Calculated properties

compound & symmetry & method & remark & result & measured \\
\hline
titanium iron arsenide TiFeAs & P$\bar{6}$2m, No. 189 & r²SCAN & - & vibrational entropy at 50 K 4.5 J/(mol K); vibrational entropy at 100 K 21.0 J/(mol K); vibrational entropy at 200 K 56.1 J/(mol K); vibrational entropy at 298 K 81.9 J/(mol K); vibrational entropy at 600 K 131.7 J/(mol K); vibrational entropy at 1000 K 169.5 J/(mol K) & - \\
Hf-Ti-Nb-Sn compound HfTiNbSn & P4mm, No. 99 & PBEsol+DMFT & - & γ 7.664 mJ/(mol K²) & - \\
manganese rhodium oxide MnRh$_2$O$_4$ & Fd$\bar{3}$m, No. 227 & r²SCAN+U & - & molar heat capacity at constant volume at 50 K 14.0 J/(mol K); molar heat capacity at constant volume at 100 K 44.1 J/(mol K); molar heat capacity at constant volume at 200 K 98.7 J/(mol K); molar heat capacity at constant volume at 298 K 130.2 J/(mol K); molar heat capacity at constant volume at 600 K 161.7 J/(mol K); molar heat capacity at constant volume at 1000 K 169.4 J/(mol K) & - \\
Sc-Rh-Sn compound Sc$_6$Rh$_5$Sn & Immm, No. 71 & r²SCAN & - & energy above the convex hull 81 meV/atom; atomization energy per atom 5.49 eV/atom; density of states at the Fermi level 0.40 per eV per atom; unrenormalized Sommerfeld coefficient γ$_0$ 11.4 mJ/(mol K²); density 7.13 g/cm^3; spin-orbit-corrected formation energy per atom -0.931 eV/atom & - \\
B$_{12}$Fe$_{82}$Ta$_6$ metallic glass & - & r²SCAN & a learned potential made the glass & vibrational entropy at 300 K 3.30 k_B per atom; phonon zero-point energy 43.4 meV/atom & - \\
ZnBa$_2$Si$_2$O$_7$ & C2/c, No. 15 & r²SCAN & - & vibrational entropy at 50 K 23 J/(mol K); vibrational entropy at 100 K 76 J/(mol K); vibrational entropy at 200 K 173 J/(mol K); vibrational entropy at 298 K 252 J/(mol K); vibrational entropy at 600 K 422 J/(mol K); vibrational entropy at 1000 K 565 J/(mol K) & - \\
Ni3Sn-type Pt$_3$U & - & r²SCAN & - & energy above the convex hull 0.0 meV/atom; atomization energy per atom 6.51 eV/atom; density of states at the Fermi level 1.11 per eV per atom; unrenormalized Sommerfeld coefficient γ$_0$ 10.44 mJ/(mol K²); density 19.17 g/cm^3; spin-orbit-corrected formation energy per atom -0.811 eV/atom & Sommerfeld coefficient = 448 mJ/(mol K²) (low-temperature C/T), density = 19.4 g/cm³ (hexagonal, from lattice parameters) \\
Sr-Ga-Sn compound Sr$_2$Ga$_5$Sn & Cmcm, No. 63 & r²SCAN & - & energy above the convex hull 62 meV/atom; atomization energy per atom 3.11 eV/atom; density of states at the Fermi level 0.30 per eV per atom; unrenormalized Sommerfeld coefficient γ$_0$ 5.60 mJ/(mol K²); density 5.57 g/cm^3; spin-orbit-corrected formation energy per atom -0.476 eV/atom & - \\